Calculated properties

Within r²SCAN, LaP5 (P21/m) (at 300 K) is found to have a lattice thermal conductivity of 2.5 W/(m K), an isotopically pure lattice thermal conductivity of 2.5 W/(m K), a lattice thermal conductivity in 100 nm grains of 1.9 W/(m K), a lattice thermal diffusivity of 1.5 mm²/s, an isochoric heat capacity of 1.63 MJ/(m³ K) and a heat capacity weighted anharmonic linewidth percent of frequency of 1.6.
ZnBeTe2 (Pmn21) (at 600 K) was studied in r²SCAN+rVV10, where its lattice thermal conductivity (a) equals 8.7 W/(m K), its lattice thermal conductivity (b) equals 6.7 W/(m K) and its lattice thermal conductivity (c) equals 7.0 W/(m K).
Within r²SCAN, Sc2SeS2 (Immm) (at 300 K) is found to have a lattice thermal conductivity (a) of 13 W/(m K), a lattice thermal conductivity (b) of 9.8 W/(m K) and a lattice thermal conductivity (c) of 7.7 W/(m K).
zircon-type DyAsO$_{4}$ (temperature: 600 K) was studied in r²SCAN, where its lattice thermal conductivity equals 5.4 W/(m K), its isotopically pure lattice thermal conductivity equals 5.4 W/(m K), its lattice thermal conductivity in 100 nm grains equals 4.1 W/(m K), its lattice thermal diffusivity equals 1.9 mm²/s, its isochoric heat capacity equals 2.88 MJ/(m³ K) and its heat capacity weighted anharmonic linewidth percent of frequency equals 2.9.
Within r²SCAN+rVV10, orthorhombic GeSe (temperature: 600 K) is found to have a lattice thermal conductivity (a) of 0.70 W/(m K), a lattice thermal conductivity (b) of 4.1 W/(m K) and a lattice thermal conductivity (c) of 1.7 W/(m K).
Within r²SCAN+rVV10, Cs3In2Cl9 (R-3c) (at 300 K) is found to have a lattice thermal conductivity (a) of 0.53 W/(m K), a lattice thermal conductivity (b) of 0.53 W/(m K) and a lattice thermal conductivity (c) of 0.47 W/(m K).
HgMgTe$_{2}$ (Pmn2$_{1}$, orthorhombic) (temperature: 300 K) was studied in r²SCAN+rVV10, where its lattice thermal conductivity (a) equals 1.1 W/(m K), its lattice thermal conductivity (b) equals 0.59 W/(m K) and its lattice thermal conductivity (c) equals 0.83 W/(m K).
wollastonite-2M (CaSiO$_{3}$) (temperature: 600 K) was studied in r²SCAN, where its lattice thermal conductivity (a) equals 2.3 W/(m K), its lattice thermal conductivity (b) equals 3.6 W/(m K) and its lattice thermal conductivity (c) equals 2.1 W/(m K).
CoBa$_{2}$Ge$_{2}$O$_{7}$ (P$\bar{4}$2$_{1}$m, tetragonal) (temperature: 300 K) was studied in r²SCAN+U, where its lattice thermal conductivity equals 2.1 W/(m K), its isotopically pure lattice thermal conductivity equals 2.2 W/(m K), its lattice thermal conductivity in 100 nm grains equals 1.5 W/(m K), its lattice thermal diffusivity equals 1.1 mm²/s, its isochoric heat capacity equals 1.99 MJ/(m³ K) and its heat capacity weighted anharmonic linewidth percent of frequency equals 3.2.
Ca$_{3}$GeSe$_{4}$ (Pmm2, orthorhombic) (temperature: 300 K) was studied in r²SCAN+rVV10, where its lattice thermal conductivity (a) equals 3.4 W/(m K), its lattice thermal conductivity (b) equals 1.8 W/(m K) and its lattice thermal conductivity (c) equals 2.7 W/(m K).
AlInTe$_{3}$ (Cc, monoclinic) (temperature: 300 K) was studied in r²SCAN+rVV10, where its lattice thermal conductivity (a) equals 2.6 W/(m K), its lattice thermal conductivity (b) equals 1.8 W/(m K) and its lattice thermal conductivity (c) equals 2.8 W/(m K).
Within r²SCAN, HfY$_{2}$O$_{5}$ (Pnma, orthorhombic) (temperature: 600 K) is found to have a lattice thermal conductivity (a) of 2.3 W/(m K), a lattice thermal conductivity (b) of 4.7 W/(m K) and a lattice thermal conductivity (c) of 2.6 W/(m K).
Within r²SCAN, trigonal Cr$_{2}$S$_{3}$ (temperature: 600 K) is found to have a lattice thermal conductivity of 6.4 W/(m K), an isotopically pure lattice thermal conductivity of 6.4 W/(m K), a lattice thermal conductivity in 100 nm grains of 4.5 W/(m K), a lattice thermal diffusivity of 2.8 mm²/s, an isochoric heat capacity of 2.31 MJ/(m³ K) and a heat capacity weighted anharmonic linewidth percent of frequency of 1.3.
Within r²SCAN+U+rVV10, PdMnO$_{4}$ (C2/m, monoclinic) (temperature: 600 K) is found to have a lattice thermal conductivity (a) of 18 W/(m K), a lattice thermal conductivity (b) of 83 W/(m K) and a lattice thermal conductivity (c) of 63 W/(m K).
Within r²SCAN, MgTeO$_{4}$ (P2/c, monoclinic) (temperature: 600 K) is found to have a lattice thermal conductivity of 6.0 W/(m K), an isotopically pure lattice thermal conductivity of 6.0 W/(m K), a lattice thermal conductivity in 100 nm grains of 4.5 W/(m K), a lattice thermal diffusivity of 1.7 mm²/s, an isochoric heat capacity of 3.41 MJ/(m³ K) and a heat capacity weighted anharmonic linewidth percent of frequency of 2.4.